First-principles data

Task: estimate the r2SCAN result for orthorhombic Ca6IrAg5 (No. 65).
Answer: unit cell volume (24 atoms) 573.6 Å³

Task: estimate the PBE+U result for GdCrBi3 (Pbcm).
Answer: conventional cell volume 545.8 Å³, number of formula units Z 4 and volume per atom 27.29 Å³

Task: estimate the r2SCAN result for CsGdW2O8 (P-3m1).
Answer: conventional cell volume (Z = 1) 262.8 Å³

Q: What does r2SCAN give for hexagonal Ba2Pb (No. 194)?
A: The unit-cell volume (Z = 2) is 258.2 Å³.

Task: estimate the r2SCAN result for orthorhombic Cs4Zn5BeTe8 (No. 23).
Answer: volume of the unit cell 1241 Å³ and number of formula units Z 2

Task: estimate the PET-MAD-S 1.6 (machine-learned potential) result for tetragonal Cu3AuZn4 (No. 123).
Answer: cell volume V 106.0 Å³ and number of formula units Z 1

Q: What does SevenNet-l3i5 (machine-learned potential) give for tetragonal Li2CaOS (No. 123)?
A: The unit-cell volume is 73.78 Å³ and the number of atoms in the cell is 5.

Task: estimate the vdW-DF-cx result for hexagonal Ba2AuCuP2 (No. 187).
Answer: unit cell volume (Z = 1) 143.5 Å³